Computed values

[HSE] In8P3As5 [P3m1], Al substituting for In (site 3 of 8), 1 in 24: calculated largest spacing between adjacent energy levels near the Fermi level = 0.797 eV, calculated E_LUMO − E_HOMO = 0.797 eV
[HSE] Cs2K2HgAs2 [R-3m], neutral Hg-on-As antisite, 28-atom cell: calculated largest spacing between adjacent energy levels near the Fermi level = 0.382 eV, net magnetic moment of the simulation cell (spin only) = 1 μ_B, largest atomic spin magnetic moment = 0.064 μ_B
[r²SCAN] tetragonal Ca₄BiTe₂I [#139], neutral H interstitial, 32-atom host supercell (remark: doubtful): calculated largest spacing between adjacent energy levels near the Fermi level = 0.865 eV
[HSE] triclinic Rb₄CuSi₂O₇ [#2], neutral O self-interstitial, 28-atom host supercell: calculated largest spacing between adjacent energy levels near the Fermi level = 3.733 eV, calculated E_LUMO − E_HOMO = 3.733 eV, net magnetic moment of the simulation cell (spin only) = 2 μ_B, largest atomic spin magnetic moment = 0.690 μ_B